DFT results

[r2SCAN+rVV10] AgSbSe3 in C2/m: elastic stiffness C11 = 45.5 GPa, elastic stiffness C12 = 29.7 GPa, elastic stiffness C13 = 25.2 GPa, elastic stiffness C22 = 82.6 GPa, elastic stiffness C23 = 27.6 GPa, elastic stiffness C33 = 56.7 GPa
[HSE06 + spin-orbit coupling] CdZnO2 in Pna21, electrons: absolute Seebeck coefficient S(T = 900 K) at doping level N = 1e+18 cm⁻³ = -438 μV K⁻¹, absolute Seebeck coefficient S(T = 900 K) at doping level N = 1e+19 cm⁻³ = -246 μV K⁻¹, absolute Seebeck coefficient S(T = 900 K) at doping level N = 1e+20 cm⁻³ = -93 μV K⁻¹
[DFT-r2SCAN] rubidium thallium mercury fluoride RbTlHg2F8 in P2/m: E_hull = 45 meV/atom, cohesive energy = 2.86 eV atom⁻¹, density ρ = 7.06 g/cm³, ΔEf with SOC = -1.943 eV atom⁻¹
[DFT-r2SCAN] Sc-Zn-Ga compound Sc2ZnGa2 in C2/m: B0 = 89 GPa
[DFT-r2SCAN] Ti-V-Mo-Pt compound TiVMoPt in F-43m: DOS(EF) = 1.16 per eV per atom
[r2SCAN+rVV10 with HSE06 band edges] ordered Hf0.75Zr0.25S2 in R-3m, aluminum atom occupying a hafnium lattice site (remark: further charges may be stable): (-/+) level relative to the valence band maximum = 0.20 eV, (-/+) level's depth below the conduction band minimum = 1.50 eV
[r2SCAN + spin-orbit coupling] indium molybdenum selenide InMo3Se3 in P63/m, free carriers (electrons) (remark: The undoped crystal's own electrons and holes change the coefficient by 10 μV/K or more up to 10²⁰ per cm³ at 300 K, up to 10²⁰ at 600 K and up to 10²¹ at 900 K, and the second set's often at heavier doping and lower temperature too. Those values, of which some even have their sign reversed, hang on the overlap, and on giving electrons and holes the same relaxation time. r2SCAN can close a real gap. HSE06 gives these bands no gap): absolute Seebeck coefficient S(T = 900 K) at doping level N = 1e+18 cm⁻³ = -4 μV K⁻¹, absolute Seebeck coefficient S(T = 900 K) at doping level N = 1e+19 cm⁻³ = -4 μV K⁻¹, absolute Seebeck coefficient S(T = 900 K) at doping level N = 1e+20 cm⁻³ = -4 μV K⁻¹, absolute Seebeck coefficient S(T = 900 K) at doping level N = 1e+21 cm⁻³ = -15 μV K⁻¹
[DFT-r2SCAN] lutetium nickel phosphide LuNiP in P63/mmc: intensity reflection coefficient at 450 nm = 30 %, intensity reflection coefficient at 550 nm = 48 %, intensity reflection coefficient at 633 nm = 51 %, intensity reflection coefficient at 650 nm = 50 %
[DFT-r2SCAN] lutetium tantalum oxide LuTaO4 in P21/c: closest Ta–O contact distance = 1.90 Å, closest Lu–O contact distance = 2.17 Å
[DFT-r2SCAN] Pr-Ga-Al compound PrGa2Al2 in I4/mmm (remark: metallic, and in good metals electrons carry most of the heat): B/G = 2.51, speed of longitudinal sound waves = 4.70 km s⁻¹, speed of sound (transverse waves) = 2.40 km s⁻¹, mean sound velocity vm = 2.69 km s⁻¹, Debye temp. = 295 K, minimum lattice thermal conductivity κ_min = 0.72 W/(m·K)
[DFT-r2SCAN] Y5Pt2O12 in C2/m: per-axis rms displacement of Y atoms from equilibrium at 0 K = 0.035 Å, per-axis rms displacement of Pt atoms from equilibrium at 0 K = 0.025 Å, per-axis rms displacement of O atoms from equilibrium at 0 K = 0.054 Å
[band alignment in G0W0 (on r2SCAN's bands)] MgHg2Cd2Te5 in I-4m2, (001) surface: G0W0 ionization potential of the most stable surface = 5.88 eV, surface electron affinity χ at the G_0W_0 level = 4.70 eV